Simulation summary

crystal	space group	case	theory	result
AlRu3Ti2	P4/mmm	(001) biaxial strain, ε = +1.2%	PBEsol	lowest q = 0 optical phonon frequency ν_opt (minus sign if imaginary) 111.6 1/cm
PdSSn	P213	-	r²SCAN	elastic shear modulus 49.6 GPa; modulus of elasticity 128 GPa; negative ratio of transverse to axial strain 0.29; crystallographic density Dx 7.26 g/cc; hydrostatic bulk modulus 104 GPa; A^U 0.13
C4Mn3O12Sr	R32	-	HSE06	ion-clamped dielectric constant 2.86; refractive index 1.69; n_max − n_min 0.188; reflectivity below the band gap 0.066; αe 20.9 Å³ per formula unit
Ge2Pt3	Cmcm	Ge–Pt antisite pair, charge: 0	r²SCAN	antisite pair formation energy (nearby sites) 1.38 eV